{"formula": "CsSmMnSe3", "sg": "Cmcm", "case": "600 K", "xc": "r2SCAN+rVV10", "median vg of heat-carrying phonons along the direction of lowest κ [km s⁻¹]": 1.1, "median relaxation time τ of the heat carriers in the most thermally resistive direction [ps]": 7.5}
{"formula": "MgCrBO4", "sg": "Pnma", "xc": "r2SCAN+U", "formation energy from the elements [eV atom⁻¹]": -2.7}
{"formula": "Zr12PdZn3", "sg": "P4/mmm", "xc": "r2SCAN", "Zr 4d projected DOS at the Fermi level (states/eV per Zr atom)": 1.05, "Pd 4d projected DOS at the Fermi level (states/eV per Pd atom)": 0.33, "Zn 3d projected DOS at the Fermi level (states/eV per Zn atom)": 0.018}
{"formula": "Rb2CoPt2Se4", "sg": "C2/m", "xc": "HSE06", "calculated lowest direct bandgap [eV]": 1.86, "calculated band-gap energy (incl. SOC) [eV]": 1.57}
{"formula": "LaRhSb2", "sg": "P4/nmm", "xc": "r2SCAN+rVV10", "mean Bader atomic volume of lanthanum [Å³]": 22.4, "mean Bader atomic volume of rhodium [Å³]": 19.6, "mean Bader atomic volume of antimony [Å³]": 29.1}
{"formula": "Zn7O6S", "sg": "R3", "xc": "r2SCAN", "formation energy from the elements [eV atom⁻¹]": -1.5}
{"formula": "BaTi6O13", "sg": "P-1", "xc": "r2SCAN", "mean αL (1000 K) [10⁻⁶/K]": 10.8, "mean αL (1300 K) [10⁻⁶/K]": 10.9}
{"formula": "NaCl-type LaTe", "xc": "r2SCAN+rVV10", "formation energy from the elements [eV atom⁻¹]": -1.8, "experimental value": "formation enthalpy = -279.2 kJ/mol (298 K, Knudsen effusion mass spectrometry)"}
{"formula": "CaY3Mn4O12", "sg": "Pm", "xc": "r2SCAN+U", "mean Bader atomic volume of calcium [Å³]": 11.2, "mean Bader atomic volume of yttrium [Å³]": 12.0, "mean Bader atomic volume of manganese [Å³]": 7.3, "mean Bader atomic volume of oxygen [Å³]": 12.1}
{"formula": "Zr4CuGaC2", "sg": "P-6m2", "case": "in the Ti4CuGaC2 lattice", "xc": "HSE06", "density of states within about 0.2 eV of the Fermi energy [states/eV per atom]": 0.315}
{"formula": "PtAsP", "sg": "P213", "xc": "r2SCAN", "ε(0)": 23}
{"formula": "LiTlZrF6", "sg": "P312", "xc": "HSE06", "V/N [Å^3/atom]": 18}
{"formula": "Nd2Ni7P4", "sg": "Pmn21", "xc": "r2SCAN", "Ni–P nearest-neighbor distance [Å]": 2.13, "Nd–P nearest-neighbor distance [Å]": 2.90}
{"formula": "CoIrSb6", "sg": "C2/m", "xc": "r2SCAN", "effective mass of holes in the a direction [m0]": 0.061, "b-axis hole effective mass [m0]": 0.081, "mh* (⊥ ab plane) [m0]": 0.11}
{"formula": "La2Pd2Ga3", "sg": "C2/m", "xc": "r2SCAN", "unscreened intraband plasma energy [eV]": 3.83, "smallest eigenvalue of the unscreened plasma frequency tensor [eV]": 3.41, "position of the lowest plasmon resonance [eV]": 12.91, "plasmonic quality factor −ε1/ε2 at 633 nm": 0.33, "solar-weighted absorptance of an optically thick sample [%]": 38, "luminous transmittance of a 10 nm thick film [%]": 25}
{"formula": "PdRu2O4", "sg": "P21/c", "xc": "r2SCAN", "maximum local moment m_max [μB]": 0.77, "volume magnetization μ0M [T]": 0.00, "absolute spin polarisation at the Fermi level [%]": 0.00, "energy gain of the FM state over the most stable alternative spin configuration [meV per magnetic atom]": -29}
{"formula": "Ce2AmBi3", "sg": "P-3m1", "xc": "r2SCAN+rVV10", "μ_Ce [μB]": 0.91, "μ_Am [μB]": 6.41}
{"formula": "TeBr2", "sg": "P1", "xc": "rev-vdW-DF2", "chain binding energy [meV/Å]": 186, "energy of the isolated chain relative to the most stable bulk phase [meV/Å]": 224}
{"formula": "BaPdZn", "sg": "P213", "xc": "r2SCAN", "lightness (L*)": 76, "CIELAB a*": 5, "CIE b*": 3, "chroma C*": 5}
{"formula": "Hf2Zr3Fe2", "sg": "C2/m", "xc": "r2SCAN", "formation energy from the elements [eV atom⁻¹]": 0.0}
{"formula": "Ba2Cr4GeSe10", "sg": "P-1", "xc": "HSE06", "calculated lowest direct bandgap [eV]": 1.34, "experimental value": "band gap = 0.64 eV (triclinic)"}
{"formula": "Na3Mn2NpS6", "sg": "C2/m", "xc": "HSE06", "calculated spin-resolved band gap (one channel) [eV]": 3.58}
{"formula": "TiS on top of β-Ga2O3(-201)", "xc": "r2SCAN", "interface energy E_int [J/m²]": -1.74}
{"formula": "BaPdSn", "sg": "P213", "xc": "r2SCAN", "remark": "metallic, and in good metals electrons carry most of the heat", "ratio of bulk to shear moduli (K/G)": 3.14, "speed of sound (longitudinal) [km s⁻¹]": 3.32, "transverse speed of sound [km s⁻¹]": 1.57, "average acoustic velocity [km s⁻¹]": 1.76, "Debye characteristic temperature [K]": 168, "amorphous limit of the lattice thermal conductivity [W/(m K)]": 0.37}
{"formula": "Hf5MoRu4", "sg": "P4/mmm", "xc": "r2SCAN", "maximum ρλ over the transport axes [×10⁻¹⁶ Ω m²]": 32.6}
{"formula": "NiPtZnAl", "sg": "P4mm", "xc": "r2SCAN", "wavelength of the dip in R(λ) [nm]": 440, "reflectance at the dip [%]": 39}
{"formula": "(11-20) CsReCl6 surface", "sg": "R-3", "case": "film 4.7 angstroms in thickness", "xc": "PBEsol", "surface energy per unit area [J/m²]": 0.0}
{"formula": "Rh2CrIn", "sg": "I4/mmm", "xc": "r2SCAN", "Rh–Cr nearest-neighbor distance [Å]": 2.71, "Rh–In nearest-neighbor distance [Å]": 2.71}
{"formula": "Pnma Sr2Si(001) on F-43m GaAs(100)", "xc": "r2SCAN+rVV10 with HSE06 band edges", "valence band step from GaAs to Sr2Si [eV]": 0.0879, "conduction band step from GaAs to Sr2Si [eV]": -0.426}
{"formula": "(021) GdRu2Al10 surface", "sg": "Cmcm", "xc": "r2SCAN", "surface energy per unit area [J/m²]": 1.6}
{"formula": "BaFeO2Br", "sg": "C2/m", "xc": "HSE06", "calculated bandgap energy [eV]": 3.5}
{"formula": "Ca4Ru6O19", "sg": "I23", "xc": "r2SCAN", "electric field gradient (EFG) Vzz at calcium nuclei [×10²¹ V/m²]": -1.98, "asymmetry parameter η of the Ca EFG tensor": 0.05, "magnitude of CQ(Ca) [MHz]": 1.96, "frequency of the uppermost Ca NQR line [MHz]": 0.419, "electric field gradient (EFG) Vzz at ruthenium nuclei [×10²¹ V/m²]": -4.93, "asymmetry parameter η of the Ru EFG tensor": 0.20}